Calculated properties

## Ba₂Au₃Zn [Fmmm, #69]
r²SCAN results
zz component of the Zn electric-field-gradient tensor in its principal axis system: 7.95 ×10²¹ V/m²
asymmetry parameter η of the Zn EFG tensor: 0.07
magnitude of CQ(Zn): 23.4 MHz
highest Zn NQR frequency: 7.03 MHz